formula	symmetry	system	method	remark	result
tetragonal ordered Ba$_{0.5}$Sr$_{0.5}$Te$_2$	P4/nbm	-	r2SCAN with spin–orbit coupling	The undoped crystal's own electrons and holes change the coefficient by 10 μV/K or more up to 10¹⁸ per cm³ at 600 K and up to 10¹⁹ at 900 K, and the second set's often at heavier doping and lower temperature too. Those values hang on the gap, and on giving electrons and holes the same relaxation time. r2SCAN usually makes a gap too narrow. HSE06 gives these bands a gap of 0.94 eV	intrinsic S at 600 K -23 μV K⁻¹; intrinsic S at 900 K -27 μV K⁻¹
Cs2WOF6	Cc	(110) surface	r2SCAN meta-GGA	-	E$_{surf}$ 0.2 J/m²
orthorhombic MgSiAsP	I2$_1$2$_1$2$_1$	Nb$_{Si}$ defect, defect formation energy minimized over growth conditions	r2SCAN with HSE06 band edges	-	defect formation energy ΔH$_D$,q (q = +1, E$_F$ = E$_V$) 1.54 eV; defect formation energy ΔH$_D$,q (q = 0, E$_F$ = E$_V$) 2.42 eV; defect formation energy ΔH$_D$,q (q = -1, E$_F$ = E$_V$) 4.18 eV; defect formation energy ΔH$_D$,q (q = -2, E$_F$ = E$_V$) 6.88 eV
rhombohedral Ag$_6$NpCl$_{12}$	R$\bar{3}$	-	r2SCAN+U	-	n(Ag 4d) per atom summed over filled states 9.8; occupied Ag 4d band center relative to the Fermi level -2.62 eV; n(Np 6d) per atom summed over filled states 2.1; n(Np 5f) per atom summed over filled states 3.8; occupied Np 5f band center relative to the Fermi level -1.88 eV; n(Cl 3p) per atom summed over filled states 5.4
hexagonal NbRuGe	P$\bar{6}$m2	V$_{Ru}^{×}$ defect, 36-atom host supercell, chemical potentials taken from the elemental phases	DFT (PBEsol)	doubtful	E$_{form}$ 2.4 eV
trigonal BiB$_2$O$_4$F	P3$_2$	V$_{Bi}$ defect	r2SCAN with HSE06 band edges	further charges may be stable	ZPL (e⁻ capture at q = -2) 3.64 eV; Franck–Condon relaxation energy on electron trapping by the -2 charge state 1.48 eV; mean energy of the phonons coupled to electron capture by a center of charge -2 112 meV; classical ΔE$_b$ for nonradiative electron capture at charge -2 0.80 eV; photoluminescence peak energy for radiative recombination of a conduction-band electron with the defect in charge state -2 2.17 eV; luminescence band width at 300 K for capture of an electron by the defect with charge -2 0.97 eV
Sc3Rh4Si4	Immm	-	r2SCAN meta-GGA	-	elastic shear modulus 79.5 GPa; Young's modulus of elasticity 206 GPa; Poisson's coefficient ν 0.30; ρ$_{calc}$ 6.40 g/cm3; hydrostatic bulk modulus 170 GPa; A$_U$ 0.25
cubic N$_2$H$_8$AtCl	F$\bar{4}$3m	at 3 GPa	HSE06 hybrid DFT	-	theoretical VBM–CBM gap 5.1 eV
amorphous Y2O3	-	interstitial Ni	HSE06 hybrid DFT	this method missed its lab check; a learned potential made the glass; only 2 of 5 sites gave a value	σ of the vertical level E − E$_V$ over sites, q = +2 → +3 0.15 eV
trigonal CaAu$_2$Zn$_2$Ga	P$\bar{3}$m1	-	r2SCAN meta-GGA	-	enthalpy of formation -0.4 eV atom⁻¹
monoclinic La$_4$Sn$_2$P	C2/m	-	r2SCAN meta-GGA	-	C11 56.8 GPa; C12 34.5 GPa; C13 36.9 GPa; C22 94.5 GPa; C23 41.3 GPa; C33 110 GPa
Zn2Pt3O8	C2/m	holes	HSE06 with spin–orbit coupling	-	maximum S²σ/τ at 300 K 8.8 ×10¹⁰ W/(m K² s); maximum S²σ/τ at 600 K 19 ×10¹⁰ W/(m K² s); maximum S²σ/τ at 900 K 24 ×10¹⁰ W/(m K² s)
Pd4Au5	I4/mmm	-	r2SCAN, intrinsic part, bands filled at 300 K	-	unconventional spin Hall conductivity (r²SCAN, spin polarisation along the spin flow) 86 ħ/e S/cm; spin Hall conductivity (r2SCAN) 534 ħ/e S/cm
orthorhombic Sr$_2$HfO$_4$	Pbam	biaxial ε$_∥$ = +1.5%, (001) plane	HSE06 hybrid DFT	-	minimum optical phonon frequency ω$_{min}$ at the Γ point (imaginary modes negative) 61.54 cm-1
rhombohedral ZrNi$_9$In$_2$	R$\bar{3}$m	-	r2SCAN meta-GGA	-	enthalpy of formation -0.2 eV atom⁻¹
SrLaInO4	Pca21	O vacancy, site 4a at 0.03 0.46 0.78	r2SCAN with HSE06 band edges	further charges may be stable	ZPL energy for hole capture by the +1 charge state 2.46 eV; relaxation energy for hole capture in charge state +1 0.97 eV; average phonon energy for hole capture in charge state +1 44 meV; lower limit of the Huang-Rhys parameter for hole capture at q = +1 21.9; crossing-point barrier for nonradiative multiphonon hole capture by the center in charge state +1 0.57 eV; emission maximum assuming radiative hole capture by a center of charge +1 1.49 eV